Calculations on Mg$_{2}$VF$_{6}$ (P4$_{2}$/mnm, tetragonal) with HSE06 (remark: without scattering by spins) yield a lattice thermal conductivity along the a axis at room temperature from the Boltzmann transport equation with HSE06 of 12.18 W/(m K), a BTE-calculated LTC along the b axis at room temperature using HSE06 of 12.18 W/(m K), a lattice thermal cond. κ$_{latt}$ ∥ c (T = 300 K, HSE06, Boltzmann eq.) of 16.43 W/(m K), an average lattice thermal conductivity without isotope scattering at room temperature from the Boltzmann transport equation using HSE06 of 13.74 W/(m K) and a lattice thermal conductivity along the most conductive direction at room temperature from the Boltzmann transport equation with HSE06 of 16.43 W/(m K).

With HSE06, we obtain for Ca2InSbN4 (Pmn21) a lattice thermal conductivity along the a axis at room temperature from the Boltzmann transport equation with HSE06 of 23.38 W/(m K), a BTE-calculated LTC along the b axis at room temperature using HSE06 of 12.65 W/(m K), a lattice thermal cond. κ$_{latt}$ ∥ c (T = 300 K, HSE06, Boltzmann eq.) of 19.64 W/(m K), a phonon mean free path at which the normalized cumulative κ$_{L}$ reaches 0.5 (BTE with HSE06, T = 300 K) of 94.4 nm, an average lattice thermal conductivity without isotope scattering at room temperature from the Boltzmann transport equation using HSE06 of 18.78 W/(m K) and a four-phonon scattering fraction for heat-carrying phonons at room temperature (BTE, HSE06) of 4.2 %.

With HSE06, we obtain for defect chalcopyrite CoGa$_{2}$S$_{4}$ (remark: without scattering by spins) a lattice thermal conductivity along the a axis at room temperature from the Boltzmann transport equation with HSE06 of 15.65 W/(m K), a BTE-calculated LTC along the b axis at room temperature using HSE06 of 15.65 W/(m K), a lattice thermal cond. κ$_{latt}$ ∥ c (T = 300 K, HSE06, Boltzmann eq.) of 21.23 W/(m K), an average lattice thermal conductivity without isotope scattering at room temperature from the Boltzmann transport equation using HSE06 of 17.80 W/(m K) and a lattice thermal conductivity along the most conductive direction at room temperature from the Boltzmann transport equation with HSE06 of 21.23 W/(m K).